{"compound": "InS", "space_group": "Immm", "method": "r2SCAN+rVV10", "bulk over shear modulus": 2.23, "longitudinal sound speed [km/s]": 3.80, "transverse sound speed [km/s]": 2.01, "mean sound speed [km/s]": 2.25, "Debye temperature [K]": 226, "minimum lattice thermal conductivity [W/(m K)]": 0.50}
{"compound": "hexagonal Y3Ir2PtIn3", "space_group": "P-62m, No. 189", "method": "r²SCAN", "remark": "metallic, and in good metals electrons carry most of the heat", "bulk over shear modulus": 3.29, "longitudinal sound speed [km/s]": 4.00, "transverse sound speed [km/s]": 1.86, "mean sound speed [km/s]": 2.09, "Debye temperature [K]": 225, "minimum lattice thermal conductivity [W/(m K)]": 0.56}
{"compound": "C8H7N5O2", "space_group": "P-1", "method": "r2SCAN+rVV10", "bulk over shear modulus": 2.32, "longitudinal sound speed [km/s]": 3.51, "transverse sound speed [km/s]": 1.84, "mean sound speed [km/s]": 2.05, "Debye temperature [K]": 285, "minimum lattice thermal conductivity [W/(m K)]": 0.87}
{"compound": "tetragonal CaPdAu5", "space_group": "I-4m2, No. 119", "method": "r²SCAN", "remark": "metallic, and in good metals electrons carry most of the heat", "bulk over shear modulus": 4.18, "longitudinal sound speed [km/s]": 3.38, "transverse sound speed [km/s]": 1.44, "mean sound speed [km/s]": 1.62, "Debye temperature [K]": 181, "minimum lattice thermal conductivity [W/(m K)]": 0.49}
{"compound": "monoclinic CaICl", "space_group": "C2/m, No. 12", "method": "r2SCAN+rVV10", "bulk over shear modulus": 2.62, "longitudinal sound speed [km/s]": 2.66, "transverse sound speed [km/s]": 1.34, "mean sound speed [km/s]": 1.50, "Debye temperature [K]": 138, "minimum lattice thermal conductivity [W/(m K)]": 0.28}
{"compound": "triclinic C7H9LiO9S", "space_group": "P-1, No. 2", "method": "r2SCAN+rVV10", "bulk over shear modulus": 2.32, "longitudinal sound speed [km/s]": 4.41, "transverse sound speed [km/s]": 2.30, "mean sound speed [km/s]": 2.58, "Debye temperature [K]": 367, "minimum lattice thermal conductivity [W/(m K)]": 1.1}
{"compound": "SnSb2Te4", "space_group": "R-3m", "method": "r2SCAN+rVV10", "bulk over shear modulus": 1.45, "longitudinal sound speed [km/s]": 3.15, "transverse sound speed [km/s]": 1.89, "mean sound speed [km/s]": 2.09, "Debye temperature [K]": 195, "minimum lattice thermal conductivity [W/(m K)]": 0.38}
{"compound": "perovskite NdRhO3", "method": "r²SCAN", "bulk over shear modulus": 2.85, "longitudinal sound speed [km/s]": 6.05, "transverse sound speed [km/s]": 2.96, "mean sound speed [km/s]": 3.33, "Debye temperature [K]": 430, "minimum lattice thermal conductivity [W/(m K)]": 1.3}
{"compound": "hexagonal Y2Pd6As3", "space_group": "P-62m, No. 189", "method": "r²SCAN", "remark": "metallic, and in good metals electrons carry most of the heat", "bulk over shear modulus": 3.50, "longitudinal sound speed [km/s]": 4.49, "transverse sound speed [km/s]": 2.04, "mean sound speed [km/s]": 2.30, "Debye temperature [K]": 260, "minimum lattice thermal conductivity [W/(m K)]": 0.69}
{"compound": "monoclinic CrSb(PO4)2", "space_group": "P21/m, No. 11", "method": "r2SCAN+U", "bulk over shear modulus": 1.70, "longitudinal sound speed [km/s]": 5.26, "transverse sound speed [km/s]": 3.02, "mean sound speed [km/s]": 3.35, "Debye temperature [K]": 429, "minimum lattice thermal conductivity [W/(m K)]": 1.2}
{"compound": "tetragonal Ba2IrZnN", "space_group": "P4/mmm, No. 123", "method": "r2SCAN+rVV10", "remark": "metallic, and in good metals electrons carry most of the heat", "bulk over shear modulus": 2.07, "longitudinal sound speed [km/s]": 3.88, "transverse sound speed [km/s]": 2.11, "mean sound speed [km/s]": 2.35, "Debye temperature [K]": 240, "minimum lattice thermal conductivity [W/(m K)]": 0.53}
{"compound": "orthorhombic MgPd4P2", "space_group": "Cmmm, No. 65", "method": "r²SCAN", "remark": "metallic, and in good metals electrons carry most of the heat", "bulk over shear modulus": 4.48, "longitudinal sound speed [km/s]": 4.84, "transverse sound speed [km/s]": 2.01, "mean sound speed [km/s]": 2.27, "Debye temperature [K]": 272, "minimum lattice thermal conductivity [W/(m K)]": 0.79}
{"compound": "SrF3", "space_group": "Cmcm", "method": "r²SCAN", "bulk over shear modulus": 2.84, "longitudinal sound speed [km/s]": 4.74, "transverse sound speed [km/s]": 2.32, "mean sound speed [km/s]": 2.61, "Debye temperature [K]": 319, "minimum lattice thermal conductivity [W/(m K)]": 0.88}
{"compound": "ZrAgGaAl", "space_group": "Pmmm", "method": "r²SCAN", "remark": "metallic, and in good metals electrons carry most of the heat", "bulk over shear modulus": 1.87, "longitudinal sound speed [km/s]": 5.27, "transverse sound speed [km/s]": 2.95, "mean sound speed [km/s]": 3.28, "Debye temperature [K]": 376, "minimum lattice thermal conductivity [W/(m K)]": 0.92}
{"compound": "tetragonal Ni6ZnGa", "space_group": "P4/mmm, No. 123", "method": "r²SCAN", "remark": "metallic, and in good metals electrons carry most of the heat", "bulk over shear modulus": 2.38, "longitudinal sound speed [km/s]": 5.81, "transverse sound speed [km/s]": 3.01, "mean sound speed [km/s]": 3.37, "Debye temperature [K]": 451, "minimum lattice thermal conductivity [W/(m K)]": 1.3}
{"compound": "CoRh5S8", "space_group": "F-43m", "method": "r²SCAN", "bulk over shear modulus": 2.21, "longitudinal sound speed [km/s]": 5.51, "transverse sound speed [km/s]": 2.93, "mean sound speed [km/s]": 3.27, "Debye temperature [K]": 379, "minimum lattice thermal conductivity [W/(m K)]": 0.96}
{"compound": "Cs2Zr(BO3)2", "space_group": "R-3m", "method": "r2SCAN+rVV10", "bulk over shear modulus": 1.56, "longitudinal sound speed [km/s]": 4.86, "transverse sound speed [km/s]": 2.86, "mean sound speed [km/s]": 3.16, "Debye temperature [K]": 379, "minimum lattice thermal conductivity [W/(m K)]": 0.95}
{"compound": "tetragonal FeCrN2", "space_group": "I-42d, No. 122", "method": "r²SCAN", "remark": "metallic, and in good metals electrons carry most of the heat", "bulk over shear modulus": 3.15, "longitudinal sound speed [km/s]": 7.25, "transverse sound speed [km/s]": 3.43, "mean sound speed [km/s]": 3.86, "Debye temperature [K]": 519, "minimum lattice thermal conductivity [W/(m K)]": 1.6}
{"compound": "monoclinic La2Fe2Si2N", "space_group": "C2/m, No. 12", "method": "r²SCAN", "remark": "metallic, and in good metals electrons carry most of the heat", "bulk over shear modulus": 1.73, "longitudinal sound speed [km/s]": 5.04, "transverse sound speed [km/s]": 2.88, "mean sound speed [km/s]": 3.20, "Debye temperature [K]": 363, "minimum lattice thermal conductivity [W/(m K)]": 0.87}
{"compound": "Rb2FeF4", "space_group": "I4/mmm", "method": "r2SCAN+U", "bulk over shear modulus": 2.38, "longitudinal sound speed [km/s]": 4.04, "transverse sound speed [km/s]": 2.10, "mean sound speed [km/s]": 2.35, "Debye temperature [K]": 270, "minimum lattice thermal conductivity [W/(m K)]": 0.68}
{"compound": "NiPS4", "space_group": "C2/m", "method": "r2SCAN+rVV10", "remark": "metallic, and in good metals electrons carry most of the heat", "bulk over shear modulus": 1.67, "longitudinal sound speed [km/s]": 4.96, "transverse sound speed [km/s]": 2.86, "mean sound speed [km/s]": 3.17, "Debye temperature [K]": 365, "minimum lattice thermal conductivity [W/(m K)]": 0.89}
{"compound": "hexagonal Y2RuGa3", "space_group": "P63/mmc, No. 194", "method": "r²SCAN", "remark": "metallic, and in good metals electrons carry most of the heat", "bulk over shear modulus": 1.71, "longitudinal sound speed [km/s]": 5.12, "transverse sound speed [km/s]": 2.94, "mean sound speed [km/s]": 3.26, "Debye temperature [K]": 367, "minimum lattice thermal conductivity [W/(m K)]": 0.87}
{"compound": "monoclinic Sc2Fe2C3", "space_group": "C2/m, No. 12", "method": "r²SCAN", "remark": "metallic, and in good metals electrons carry most of the heat", "bulk over shear modulus": 1.57, "longitudinal sound speed [km/s]": 7.49, "transverse sound speed [km/s]": 4.40, "mean sound speed [km/s]": 4.88, "Debye temperature [K]": 644, "minimum lattice thermal conductivity [W/(m K)]": 1.8}
{"compound": "ScMgNb", "space_group": "P4/nmm", "method": "r²SCAN", "remark": "metallic, and in good metals electrons carry most of the heat", "bulk over shear modulus": 1.88, "longitudinal sound speed [km/s]": 5.20, "transverse sound speed [km/s]": 2.90, "mean sound speed [km/s]": 3.23, "Debye temperature [K]": 345, "minimum lattice thermal conductivity [W/(m K)]": 0.79}